Calculated properties

Crystal, Theory, Remark, Valence band offset (InSe relative to PtSTe) [eV]
PtSTe/InSe heterobilayer, r2SCAN+rVV10 with HSE06 band edges, this method failed a lab check: barrier for holes, -1.45